According to r2SCAN+SOC, electrons in Ca2(BO3)Cl (P21/c) has a Seebeck coefficient at 600 K and a carrier concentration of 1e+18 cm⁻³ of -497 μV/K, a Seebeck coefficient at 600 K and a carrier concentration of 1e+19 cm⁻³ of -301 μV/K, a Seebeck coefficient at 600 K and a carrier concentration of 1e+20 cm⁻³ of -127 μV/K and a Seebeck coefficient at 600 K and a carrier concentration of 1e+21 cm⁻³ of -60 μV/K.
According to HSE06, triclinic As4Ca3Hg4Mg (P1, #1) has a calculated energy band gap of 0.47 eV.
According to r²SCAN, Mg3ZnGa3Ge2 (P-62m) has a bulk modulus K of 65 GPa.
At the r2SCAN+rVV10 level, Tl3CrSn2Te6 (C2/m) shows a magnitude of m_s(Cr) with SOC of 3.12 μ_B.
At the GGA-PBEsol level, orthorhombic PtTa (Pmma, #51) (-1% uniaxial strain parallel to [001]) shows an average volume per atom of 15.9 A^3/atom.
According to HSE06, a substitutional arsenic impurity at the silicon site (As(Si)) in monoclinic AgGeP3Si (Cm, #8) has an acceptor ionization energy (0/−) of 0.04 eV and an E_c − ε(0/−) of 0.27 eV.
According to r²SCAN, orthorhombic Al2InMgSr (Imm2, #44) has a magnitude of the Mg quadrupole coupling constant of 5.20 MHz, a highest NQR transition frequency for Mg of 1.51 MHz, a main component V_zz of the EFG tensor at In of -3.95 ×10²¹ V/m², an indium electric field gradient (EFG) asymmetry parameter of 0.83, a magnitude of the In quadrupole coupling constant of 73.7 MHz and a highest NQR transition frequency for In of 11.6 MHz.
At the r2SCAN+rVV10 level, monoclinic C10H8Cu2N8 (P21/c, #14) shows an E above hull of 318 meV per atom, a cohesion energy of 4.93 eV per atom and a density of 2.17 g/cm3.
According to r2SCAN+rVV10, tetragonal Cu2KSe4Si (I-42m, #121) has a bulk modulus K of 49 GPa.
According to HSE06, orthorhombic O2Ta3 (Aem2, #39) has a calculated electronic band gap E_g with SOC included of 0.00 eV.
According to r²SCAN, CoGa3 (P42/mnm) (at 600 K) (remark: metallic, and in good metals electrons carry most of the heat; by r2SCAN, their part is 10 W/(m K) at 300 K; the lattice part leaves out scattering by electrons, so may be too high) has a phonon thermal conductivity in the a direction inside one 100 nm grain of 1.2 W/m-K, an intragrain lattice thermal conductivity along b for a grain size of 100 nm of 1.2 W/m-K and a grain-interior phonon thermal conductivity parallel to c at 100 nm grain size of 0.81 W/m-K.
At the HSE06 level, tetragonal AsGeKMg3 (P4/nmm, #129) shows a calculated energy band gap of 1.18 eV.
According to r²SCAN, monoclinic Cd2K2O6Po (C2/m, #12) has an O 2p orbital occupancy per atom of 5.1 and an oxygen 2p band centre (filled states only, valence band top at zero) of -1.86 eV.
At the HSE06 level, monoclinic Cl6KMo2O2 (C2/m, #12) shows a maximum magnitude of the atomic-sphere moment μ(Mo) of 0.78 μ_B and a maximum magnitude of the atomic-sphere moment μ(O) of 0.15 μ_B.
According to HSE06, an interstitial hydrogen atom (H(i)) in γ-GaSe (R3m, #160) has an ε(+/−) − E_v of 0.80 eV and an E_c − ε(+/−) of 1.03 eV.
At the HISS level, Ta2Mo5Co (Pmmm) (on the lattice of W2Mo5Co) shows a near-Fermi-level density of states (DOS, window half-width ≈ 0.2 eV) of 0.355 states/eV per atom, a spin polarization ratio near the Fermi energy of 1.61 % and a largest on-site spin moment of 1.866 μ_B.
At the r²SCAN level, hexagonal Ge2In6Pt (P-62m, #189) shows a g(E_F) of 0.40 per eV per atom.
At the r²SCAN level, tetragonal Al4FeZr (P4/mmm, #123) shows an average volume per atom of 15.7 A^3/atom.
At the r2SCAN+rVV10 level, monoclinic Br8CaPb2Sn (P2/m, #10) shows an energy separation between the two highest valence bands of 0.82 eV.
According to r²SCAN, rhombohedral Lu3S2 (R-3m, #166) has a lowest zone-centre optic mode frequency (negative when imaginary) of 77.94 cm⁻¹.
At the r2SCAN+rVV10 level, tetragonal As2KMg2Rb (P4mm, #99) shows an E above hull of 3 meV per atom, a cohesion energy of 2.76 eV per atom and a density of 3.27 g/cm3.
According to HSE06+SOC, electrons in Tl2Au2P2Se6 (C2/m) has a Seebeck coefficient at 600 K and a carrier concentration of 1e+18 cm⁻³ of -545 μV/K, a Seebeck coefficient at 600 K and a carrier concentration of 1e+19 cm⁻³ of -350 μV/K, a Seebeck coefficient at 600 K and a carrier concentration of 1e+20 cm⁻³ of -173 μV/K and a Seebeck coefficient at 600 K and a carrier concentration of 1e+21 cm⁻³ of -48 μV/K.
According to r2SCAN+rVV10, SrZrCl6 (R-3) has an E above hull of 17 meV per atom, a cohesion energy of 4.41 eV per atom and a density of 2.90 g/cm3. As measured, SrZrCl6 (phase not stated) has a density of 3.05 g/cm³ (298 K).
According to HSE06, rhombohedral AgBr6Nb (R-3, #148) has a calculated E_g^dir of 1.88 eV and a calculated electronic band gap E_g with SOC included of 1.82 eV.
According to r2SCAN+rVV10 with HSE06 band edges, Fm-3m PbSe(110) on P-43m Cu3NbS4(110) has a VBO (PbSe − Cu3NbS4) of 0.89 eV.
According to r2SCAN with HSE06 band edges, a substitutional nitrogen impurity at the sulfur site (N(S)) in orthorhombic S3SnSr (Pnma, #62) (crystallographic site 4c, frac. coords. [0.47, 0.25, 0.1]) has a no. of unpaired e⁻ (charge +1) of 0.00, a no. of unpaired e⁻ (charge 0) of 1 and a no. of unpaired e⁻ (charge -1) of 0.00.
According to HSE06, orthorhombic Al4PtRh3 (Pmmm, #47) has a lowest zone-centre optic mode frequency (negative when imaginary) of 96.58 cm⁻¹.
At the r²SCAN level, orthorhombic Al2B3HO8 (Pnma, #62) shows a bulk modulus K of 42 GPa.
At the r²SCAN level, rock-salt SnTe (Fm-3m) (-2.4% uniaxial strain along [001]) shows a strain energy E_s of 8.178 meV per atom and a uniaxial normal stress (compression negative) of -3.420 GPa.
At the r2SCAN+rVV10 level, monoclinic HfS3(001)/orthorhombic Al4CO4(110) shows an ideal work of separation (W_sep) of 0.231 J m⁻², a shortest interatomic distance across the interface of 2.60 Å and an interface dipole of -0.847 eV.
At the GGA-PBEsol level, hexagonal CoMn6Ni (P-6m2, #187) (m/n superlattice, m = 1, n = 1) shows an average volume per atom of 10.2 A^3/atom.
At the r²SCAN level, the 151Eu nuclear gamma resonance (NGR) spectrum of tetragonal CuEu2Pt3Si4 (P-4m2, #115) shows a Eu IS vs. EuF3 of -7.6 mm/s, an e²qQ for Eu of 8.70 mm/s, a main component V_zz of the EFG tensor at Eu of 6.92 ×10²¹ V/m² and a europium electric field gradient (EFG) asymmetry parameter of 0.66.